Task: estimate the r2SCAN result for monoclinic AsLiO3 in No. 15.
Answer: mean on site force constant (Li) 58 N/m, mean on site force constant (As) 777 N/m and mean on site force constant (O) 285 N/m

Q: What does r2SCAN give for monoclinic BaF6Ge2 in No. 15?
A: The mean on site force constant (Ba) is 92 N/m, the mean on site force constant (Ge) is 258 N/m and the mean on site force constant (F) is 102 N/m.

Q: What does r2SCAN give for orthorhombic CdLiO4P in No. 33?
A: The mean on site force constant (Li) is 48 N/m, the mean on site force constant (Cd) is 148 N/m, the mean on site force constant (P) is 992 N/m and the mean on site force constant (O) is 321 N/m.

Q: What does r²SCAN+rVV10 give for orthorhombic CsSmTe3Zn in No. 63?
A: The mean on site force constant (Cs) is 26 N/m, the mean on site force constant (Sm) is 97 N/m, the mean on site force constant (Zn) is 69 N/m and the mean on site force constant (Te) is 84 N/m.